DFT results

1. TiAs2O7 in C2/c, interstitial H, in the growth that favours it most: r²SCAN with HSE06 band edges formation energy (charge +1, Fermi level at VBM) -2.53 eV, formation energy (charge 0, Fermi level at VBM) 1.27 eV, formation energy (charge -1, Fermi level at VBM) 5.80 eV
2. ordered Mg0.5Zn0.5Te in #115, point defect Va_Mg, growth conditions giving the lowest defect formation energy: r²SCAN+rVV10 with HSE06 band edges (remark: further charges may be stable) formation energy (charge 0, Fermi level at VBM) 2.12 eV, formation energy (charge -1, Fermi level at VBM) 2.51 eV, formation energy (charge -2, Fermi level at VBM) 3.63 eV
3. Ba2PtZrO6 in Fm-3m, Zr on Pt's site, in the growth that favours it most: r²SCAN with HSE06 band edges formation energy (charge 0, Fermi level at VBM) -0.09 eV
4. perovskite BaZrS3 in Pnma, Cl on S's site, site 4c at 0.5 0.25 0.56, in the growth that favours it most: r²SCAN+rVV10 with HSE06 band edges formation energy (charge +1, Fermi level at VBM) -1.39 eV, formation energy (charge 0, Fermi level at VBM) 0.42 eV
5. pyroxene CaZnGe2O6, point defect Ge_Zn, growth conditions giving the lowest defect formation energy: r²SCAN with HSE06 band edges formation energy (charge +2, Fermi level at VBM) -5.25 eV, formation energy (charge 0, Fermi level at VBM) 1.98 eV
6. ordered Sn0.5Ge0.5Te in #160, point defect Ga_Ge, growth conditions giving the lowest defect formation energy: r²SCAN+rVV10 with HSE06 band edges formation energy (charge +1, Fermi level at VBM) 0.43 eV, formation energy (charge 0, Fermi level at VBM) 0.44 eV, formation energy (charge -1, Fermi level at VBM) 0.54 eV
7. Ge3TeSe2 in P3m1, Se on Te's site, in the growth that favours it most: r²SCAN+rVV10 with HSE06 band edges (remark: Its formation energy is below zero at every Fermi level, so either the crystal takes up this defect in bulk, or a competing phase that would limit it isn't listed) formation energy (charge 0, Fermi level at VBM) -0.12 eV
8. BiSiSe3 in #148, point defect N_Se, growth conditions giving the lowest defect formation energy: r²SCAN+rVV10 with HSE06 band edges formation energy (charge 0, Fermi level at VBM) 3.38 eV, formation energy (charge -1, Fermi level at VBM) 3.40 eV
9. tetradymite-type Bi2TeSe2, point defect Te_Bi, growth conditions giving the lowest defect formation energy: r²SCAN+rVV10 with HSE06 band edges formation energy (charge +1, Fermi level at VBM) -0.04 eV, formation energy (charge 0, Fermi level at VBM) 0.92 eV, formation energy (charge -1, Fermi level at VBM) 1.49 eV
10. wurtzite ZnTe in P63mc, Zn vacancy, in the growth that favours it most: r²SCAN+rVV10 with HSE06 band edges formation energy (charge +2, Fermi level at VBM) 2.64 eV, formation energy (charge 0, Fermi level at VBM) 2.06 eV, formation energy (charge -1, Fermi level at VBM) 2.09 eV, formation energy (charge -2, Fermi level at VBM) 2.47 eV
11. Ag2CuAsO4 in P1, interstitial O, in the growth that favours it most: r²SCAN with HSE06 band edges (remark: further charges may be stable) formation energy (charge -1, Fermi level at VBM) 1.70 eV
12. Ba3Si2As4 in #15, point defect O_As, Wyckoff site 8f, x = 0.24, y = 0.43, z = 0.25, optimal growth conditions for forming this defect: r²SCAN+rVV10 with HSE06 band edges formation energy (charge +1, Fermi level at VBM) 0.76 eV, formation energy (charge 0, Fermi level at VBM) 2.06 eV, formation energy (charge -1, Fermi level at VBM) 3.89 eV
13. defect chalcopyrite ZnGa2Te4, point defect Ga_i, growth conditions giving the lowest defect formation energy: r²SCAN+rVV10 with HSE06 band edges formation energy (charge +2, Fermi level at VBM) 0.61 eV, formation energy (charge +1, Fermi level at VBM) 1.08 eV, formation energy (charge -1, Fermi level at VBM) 4.20 eV
14. SrO2 in Pnma, F on O's site, site 4c at 0.37 0.25 0.57, in equilibrium with the phases into which the crystal would decompose: r²SCAN with HSE06 band edges (remark: further charges may be stable) formation energy (charge 0, Fermi level at VBM) 0.75 eV, formation energy (charge -1, Fermi level at VBM) 2.37 eV
15. Ga2TeSe2 in #109, point defect Se_Ga, growth conditions giving the lowest defect formation energy: r²SCAN+rVV10 with HSE06 band edges (remark: further charges may be stable) formation energy (charge 0, Fermi level at VBM) 2.28 eV, formation energy (charge -1, Fermi level at VBM) 3.23 eV, formation energy (charge -2, Fermi level at VBM) 4.91 eV, formation energy (charge -3, Fermi level at VBM) 6.73 eV
16. scandium sulfide Sc2S3 in #70, point defect Cl_S, crystallographic site 16e at (0.37, 0.12, 0.12), synthesis conditions most favoring the defect: r²SCAN with HSE06 band edges (remark: further charges may be stable) formation energy (charge +1, Fermi level at VBM) -1.49 eV, formation energy (charge 0, Fermi level at VBM) 0.49 eV
17. silver zinc vanadium oxide AgZnVO4 in #82, point defect F_O, atomic chemical potentials pinned by the products of host decomposition: r²SCAN with HSE06 band edges formation energy (charge 0, Fermi level at VBM) 2.01 eV, formation energy (charge -1, Fermi level at VBM) 5.58 eV
18. alpha-PbO2-type SnO2 in Pbcn, C on O's site, in the growth that favours it most: r²SCAN with HSE06 band edges (remark: further charges may be stable) formation energy (charge +4, Fermi level at VBM) -4.24 eV, formation energy (charge +3, Fermi level at VBM) -1.90 eV, formation energy (charge +1, Fermi level at VBM) 1.91 eV, formation energy (charge 0, Fermi level at VBM) 4.67 eV, formation energy (charge -1, Fermi level at VBM) 7.65 eV
19. Cu2HgSiTe2S2 in #5, point defect Mg_Cu, growth conditions giving the lowest defect formation energy: r²SCAN with HSE06 band edges formation energy (charge +1, Fermi level at VBM) 0.32 eV, formation energy (charge 0, Fermi level at VBM) 1.32 eV, formation energy (charge -1, Fermi level at VBM) 2.98 eV
20. tetragonal zircon BiVO4 in I41/amd, F on O's site, in the growth that favours it most: r²SCAN with HSE06 band edges (remark: further charges may be stable) formation energy (charge +1, Fermi level at VBM) -1.86 eV, formation energy (charge 0, Fermi level at VBM) 0.90 eV, formation energy (charge -1, Fermi level at VBM) 5.48 eV
21. mercury cadmium selenide Hg2CdSe3 in #9, point defect Va_Se, 4a site at x = 0.37, y = 0.42, z = 0.12, growth conditions giving the lowest defect formation energy: r²SCAN+rVV10 with HSE06 band edges (remark: further charges may be stable) formation energy (charge +2, Fermi level at VBM) 0.14 eV, formation energy (charge +1, Fermi level at VBM) 0.50 eV, formation energy (charge 0, Fermi level at VBM) 0.87 eV
22. HgZnTe2 in P-4m2, Co on Zn's site, in the growth that favours it most: r²SCAN+rVV10 with HSE06 band edges formation energy (charge +2, Fermi level at VBM) 1.25 eV, formation energy (charge 0, Fermi level at VBM) 0.32 eV, formation energy (charge -1, Fermi level at VBM) 1.28 eV, formation energy (charge -2, Fermi level at VBM) 3.21 eV
23. anorthite (CaAl2Si2O8) in #2, point defect F_O, Wyckoff position 2i (0.01, 0.07, 0.33), at the chemical potential limit that most favours the defect: r²SCAN with HSE06 band edges formation energy (charge +1, Fermi level at VBM) -2.91 eV, formation energy (charge 0, Fermi level at VBM) 2.64 eV, formation energy (charge -1, Fermi level at VBM) 6.58 eV
24. zinc indium tin phosphide ZnIn2SnP4 in #121, point defect Mg_In, growth conditions giving the lowest defect formation energy: r²SCAN with HSE06 band edges formation energy (charge 0, Fermi level at VBM) 1.15 eV, formation energy (charge -1, Fermi level at VBM) 1.19 eV